First-principles data

According to r2SCAN+rVV10, BiSnMgLa (space group Pmmm, orthorhombic) has an EFG V_zz (La) of 3.97 ×10²¹ V/m², a (V_xx − V_yy)/V_zz at the La site of 0.81, a La quadrupolar coupling constant C_Q (absolute value) of 19.8 MHz, a highest nuclear quadrupole resonance frequency of lanthanum of 3.94 MHz, an EFG V_zz (Mg) of -0.71 ×10²¹ V/m² and a (V_xx − V_yy)/V_zz at the Mg site of 0.79.

According to r2SCAN, HfTaN (space group P4/nmm) has an EFG V_zz (Hf) of -23.8 ×10²¹ V/m², a (V_xx − V_yy)/V_zz at the Hf site of 0.00, a Hf quadrupolar coupling constant C_Q (absolute value) of 1938 MHz, a highest nuclear quadrupole resonance frequency of hafnium of 415 MHz, an EFG V_zz (N) of -2.03 ×10²¹ V/m² and a (V_xx − V_yy)/V_zz at the N site of 0.00.

According to r2SCAN+U, SrCuNiF6 (space group C2) has an EFG V_zz (Sr) of -3.38 ×10²¹ V/m², a (V_xx − V_yy)/V_zz at the Sr site of 0.31, a Sr quadrupolar coupling constant C_Q (absolute value) of 24.9 MHz, a highest nuclear quadrupole resonance frequency of strontium of 4.12 MHz, an EFG V_zz (Cu) of -27.5 ×10²¹ V/m² and a (V_xx − V_yy)/V_zz at the Cu site of 0.03.

At the r2SCAN+rVV10 level, Y7CoCl12 (space group R-3) shows an EFG V_zz (Co) of -0.38 ×10²¹ V/m², a (V_xx − V_yy)/V_zz at the Co site of 0.00, a Co quadrupolar coupling constant C_Q (absolute value) of 3.89 MHz and a highest nuclear quadrupole resonance frequency of cobalt of 0.833 MHz.